DFT results

Ti2FePtSb2 in I-42d by DFT-r2SCAN -> unit cell volume (24 atoms) 438.9 Å³
Ba2AlV2F11 in P32 by r2SCAN+U -> unit cell volume (48 atoms) 668.2 Å³
Rb3Ho2YSe6 in C2/m by r2SCAN+rVV10 -> unit cell volume 716.4 Å³, number of atoms in the cell 24
Cs3LiInSn2Bi in P212121 by HSEsol -> unit cell volume 1414 Å³, number of atoms in the cell 32
YTi2O5 in Pmn21 by r2SCAN+U -> unit cell volume 204.5 Å³, number of formula units Z 2
Mg3GaSb3 in P2/m by DFT-r2SCAN -> unit cell volume 414.8 Å³, number of atoms in the cell 14
KOsO3 in R-3 by DFT-r2SCAN -> unit cell volume (hexagonal axes, 30 atoms) 443.1 Å³
cadmium diarsenide in P-3m1 by optPBE-vdW -> unit cell volume (Z = 1) 71.72 Å³, volume per atom 23.91 Å³